Computed values

crystal & space group & case & theory & remark & result \\
\hline
CsRbNiH4 & I-4m2, #119 & - & HSE06 & - & calculated band gap 2.81 eV \\
In0.8125Al0.1875As0.625P0.375/In0.375Ga0.625As heterojunction on a (001) InP substrate & - & - & HSE06 with spin–orbit coupling & - & electron barrier from the first layer into the second -0.257 eV; hole barrier from the first layer into the second -0.249 eV; calculated first layer's gap 1.108 eV; calculated second layer's gap 0.602 eV \\
Ba2SiTe2S2 & P21/m & - & r2SCAN+rVV10 & - & nearest neighbours (Si–S) 2.13 Å; nearest neighbours (Si–Te) 2.51 Å; nearest neighbours (Ba–S) 3.20 Å \\
Ge5Si7C4 & Pm, #6 & external pressure of 20 GPa & HSE06 & - & calculated band gap 0.00 eV \\
CaMgTe2 & R-3m, #166 & - & r2SCAN+rVV10 & without LO-TO splitting & highest zone-center phonon frequency 250 cm-1 \\
Mg6In2N & P4/mmm, #123 & neutral N monovacancy, supercell size: 36 atoms & r2SCAN & - & mean outward shift of the defect site's first shell of neighbours 0.078 Å; largest shift of a host atom 0.103 Å \\
PdSeO4 & C2/c & +2.4% uniaxial strain along [100] & PBEsol & - & lowest optical phonon at the zone centre (negative if imaginary) 94.80 cm⁻¹; mean electronic relative permittivity 4.743; long-wavelength refractive index (mean over directions) 2.178 \\
Sb2S2Se & R-3m, #166 & - & rVV10 & - & lowest optical phonon at the zone centre (negative if imaginary) 51.34 cm⁻¹ \\
K3SnOF5 & P21, #4 & - & a fit to the RPA's screening (on r2SCAN's bands) & - & inverse range of the screening 1.39 Å⁻¹ \\
Ca2Pd3AgSn4 & P-4m2, #115 & - & r2SCAN & - & electrons per atom (filled shells, Sn 5p) 3.1; band centre from the Fermi level (filled shells, Sn 5p) -2.82 eV \\
Pd8AuTe2 & C2/m, #12 & - & r2SCAN & - & absorption of a small sphere in water (400 to 700 nm) 17 μm²/μm³; absorption of a small sphere in water (700 to 1350 nm) 4.4 μm²/μm³ \\
Al2GeTe & I-42d & at 4 GPa & r2SCAN & - & bulk modulus 73 GPa \\
B6P2AsSb3 & P3m1, #156 & - & r2SCAN & - & density 5.159 g/cm³; mean distance to the nearest neighbour 2.082 Å; lattice constant a 3.486 Å; lattice constant c 17.35 Å; mean distance from the B site to its 4 nearest neighbours 2.148 Å \\
Ti7Sn3O20 & Cmmm, #65 & - & r2SCAN & - & net magnetic moment 0.00 μB/atom \\
LaNiRhGaSn & P4/nmm, #129 & - & r2SCAN & - & plasma frequency 3.77 eV; rms Fermi velocity 3.63 ×10⁵ m/s; resistivity times mean free path 13.4 ×10⁻¹⁶ Ω m²; lowest plasma frequency 2.95 eV; highest plasma frequency 4.12 eV; resistivity times mean free path along best axis 11.3 ×10⁻¹⁶ Ω m² \\
Ba2CuAg3O4 & C2/m, #12 & (001) biaxial strain, ε = +1.2% & r2SCAN & - & longest distance from Ba to its first shell of neighbours 3.003 Å; strain normal to the (001) plane -1.228 % \\
ScIn(PO4)2 & I-4m2, #119 & at a temperature of 300 K & r2SCAN & - & median free path (heat carriers) 30 nm; median speed (heat carriers) 3.9 km/s; median lifetime (heat carriers) 7.0 ps \\
ScTa2Ga4 & I4/mmm, #139 & - & r2SCAN & - & states at Fermi level with spin-orbit coupling 0.34 per eV per atom \\
Si2CN4 & Aea2, #41 & (001) biaxial strain, ε = -1% & GFN1-xTB (tight binding) & - & energy relative to the unstrained cell 2.868 meV/atom; mean in-plane stress, positive in tension -3.214 GPa \\
Ca2Pd5Cu2In & P4/mbm, #127 & dilute Si dopant & r2SCAN & it replaces Cu & heat of solution at saturation 0.30 eV; change of volume 0.6 Å³ per solute atom \\
LiSrVF6 & P312, #149 & - & r2SCAN with spin–orbit coupling & - & spin magnetisation 0.19 T \\
triboron silicide (011) surface & Imma, #74 & terminated by 2 B, with SiB3 beneath & r2SCAN & - & tensile surface stress averaged over directions 0.0 N/m \\
PdPtAgB & R3m & - & r2SCAN & - & interband ε2 (3 eV) 11; interband ε2 (5 eV) 6.7 \\
RbCaInBr6 & P-31c, #163 & - & r2SCAN with spin–orbit coupling & - & r2SCAN gap with the coupling 3.34 eV \\
TiTaCu2Si4 & P4mm, #99 & - & r2SCAN & - & plasma frequency 3.04 eV; rms Fermi velocity 5.40 ×10⁵ m/s; resistivity times mean free path 29.7 ×10⁻¹⁶ Ω m²; lowest plasma frequency 1.55 eV; highest plasma frequency 3.56 eV; resistivity times mean free path along best axis 21.9 ×10⁻¹⁶ Ω m² \\
BaAu2SnTe4 & I222, #23 & - & HSE06 & - & volume 35.7 Å³/atom \\
amorphous Si59Ca41 oxide & - & - & r2SCAN with HSE06's shift & a learned potential made the glass & calculated Tauc gap 6.457 eV; refractive index at 633 nm 1.606 \\
Sm2Te5 & Cmcm, #63 & - & r2SCAN+rVV10 & - & mean Bader basin volume (Sm) 19.3 Å³; mean Bader basin volume (Te) 34.7 Å³ \\
Mn6Co5Ru & Immm, #71 & - & r2SCAN & - & elastic constant (C11) 352 GPa; elastic constant (C12) 150 GPa; elastic constant (C13) 99.3 GPa; elastic constant (C22) 300 GPa; elastic constant (C23) 151 GPa; elastic constant (C33) 354 GPa \\
MgNi2 & Fd-3m & Ag substituting for Ni, 1 in 16 & HSE06 & - & density of states within about 0.4 eV of the Fermi level 0.618 states/eV per atom \\
chalcopyrite copper gallium ditelluride & I-42d, #122 & -1.5% [110] uniaxial strain & r2SCAN & - & lowest optical phonon at the zone centre (negative if imaginary) 59.39 cm⁻¹ \\
Ba2Sc2O5 & Ima2, #46 & - & r2SCAN & signs depend on the cell's orientation & piezoelectric stress coefficient (e15) -0.33 C/m²; piezoelectric stress coefficient (e24) -0.07 C/m²; piezoelectric stress coefficient (e31) -0.66 C/m²; piezoelectric stress coefficient (e32) -0.10 C/m²; piezoelectric stress coefficient (e33) 0.10 C/m² \\